| compound | symmetry | system | functional | result |
|---|---|---|---|---|
| MnAl5 | I4/mcm | - | r²SCAN | hull distance 89 meV/atom; E$_{coh}$ 3.60 eV per atom; density of states at the Fermi level 0.46 per eV per atom; unrenormalized Sommerfeld coefficient γ$_0$ 6.54 mJ/(mol K²); density 3.22 g/cm3 |
| Gd2Pd6In | P-3m1 | - | PBEsol+DMFT | electronic specific heat coefficient C$_{el}$/T 6.795 mJ/(mol K²) |
| GdRu$_2$SiP | #107 | - | r²SCAN | hull distance 0.0 meV/atom; E$_{coh}$ 6.02 eV per atom; density of states at the Fermi level 0.32 per eV per atom; unrenormalized Sommerfeld coefficient γ$_0$ 3.80 mJ/(mol K²); density 8.58 g/cm3 |
| CaAgIn$_2$ | #63 | - | r²SCAN | hull distance 5 meV/atom; E$_{coh}$ 2.88 eV per atom; density of states at the Fermi level 0.26 per eV per atom; unrenormalized Sommerfeld coefficient γ$_0$ 2.48 mJ/(mol K²); density 6.51 g/cm3 |
| HfTiMoAu | #99 | - | r²SCAN | hull distance 12 meV/atom; E$_{coh}$ 5.39 eV per atom; density of states at the Fermi level 0.75 per eV per atom; unrenormalized Sommerfeld coefficient γ$_0$ 7.04 mJ/(mol K²); density 12.31 g/cm3; spin-orbit-corrected formation energy per atom -0.386 eV per atom |
| Y$_3$Ag$_4$In$_2$ | #12 | - | r²SCAN | hull distance 41 meV/atom; E$_{coh}$ 3.59 eV per atom; density of states at the Fermi level 0.55 per eV per atom; unrenormalized Sommerfeld coefficient γ$_0$ 11.70 mJ/(mol K²); density 7.42 g/cm3 |
| HfPbGe$_2$O$_8$ | #65 | - | PET-OMAD-S (machine-learned potential) | lowest zone-centre optic mode frequency (negative when imaginary) 61.96 cm^-1; directionally averaged linear coefficient of thermal expansion (CTE) at 300 K 4.955 ×10⁻⁶ K⁻¹; overall Grueneisen parameter (T = 300 K) 1.044; constant-pressure heat capacity at 300 K 230.4 J/(mol K); S(298.15 K) 230.3 J/(mol K) |
| MnTaOF$_5$·4H$_2$O | #4 | - | harmonic phonons (r2SCAN+U+rVV10, with PBEsol+U's Born charges) | r2SCAN+U top-to-bottom frequency ratio of the first phonon gap (1 if gapless) 1.03; zero-point energy (r2SCAN+U) 160.1 meV/atom; S$_{vib}$ (298 K, r2SCAN+U) 372 J/(mol K); harmonic lattice specific heat at T = 298 K at the r²SCAN+U level 314 J/(mol K) |
| Ba$_5$Au$_2$Zn$_5$ | #12 | - | r²SCAN | hull distance 66 meV/atom; E$_{coh}$ 2.38 eV per atom; density of states at the Fermi level 0.65 per eV per atom; unrenormalized Sommerfeld coefficient γ$_0$ 18.2 mJ/(mol K²); density 6.04 g/cm3; spin-orbit-corrected formation energy per atom -0.351 eV per atom |
| IrZnIn$_4$ | #140 | - | r²SCAN | hull distance 19 meV/atom; E$_{coh}$ 3.22 eV per atom; density of states at the Fermi level 0.40 per eV per atom; unrenormalized Sommerfeld coefficient γ$_0$ 5.70 mJ/(mol K²); density 9.54 g/cm3; spin-orbit-corrected formation energy per atom -0.182 eV per atom |
| BaSr2CoO5 | I4/mcm | - | r2SCAN+U | heat capacity C$_v$ at 50 K 46.8 J/(mol K); heat capacity C$_v$ at 100 K 108.9 J/(mol K); heat capacity C$_v$ at 200 K 166.5 J/(mol K); heat capacity C$_v$ at 298 K 189.9 J/(mol K); heat capacity C$_v$ at 600 K 214.2 J/(mol K); heat capacity C$_v$ at 1000 K 220.5 J/(mol K) |
| V7Rh | I4/mmm | (100) surface, 4.2 Å film | PBEsol+DMFT | electronic specific heat coefficient C$_{el}$/T 54.384 mJ/(mol K²) |
| Pt$_5$Zn$_4$Al | #123 | - | r²SCAN | hull distance 8 meV/atom; E$_{coh}$ 4.52 eV per atom; density of states at the Fermi level 0.21 per eV per atom; unrenormalized Sommerfeld coefficient γ$_0$ 4.9 mJ/(mol K²); density 14.79 g/cm3; spin-orbit-corrected formation energy per atom -0.696 eV per atom |
| AgTiVO5 | Pnma | - | PET-MAD, harmonic, at constant volume, on a structure that the potential relaxed and DFT didn't | harmonic phonon heat capacity at 298 K calculated with a machine-learned potential 154.4 J/(mol K) |
| Nb$_3$Se$_4$ | #176 | - | r²SCAN | constant-pressure heat capacity at 300 K 166.6 J/(mol K); specific heat capacity at 300 K 0.280 kJ/(kg K); molar electronic heat capacity C$_e$ 2.1 J/(mol K) |
| La$_2$MgNi$_4$Si$_3$ | #115 | - | r²SCAN | hull distance 29 meV/atom; E$_{coh}$ 4.86 eV per atom; density of states at the Fermi level 0.54 per eV per atom; unrenormalized Sommerfeld coefficient γ$_0$ 12.8 mJ/(mol K²); density 6.18 g/cm3 |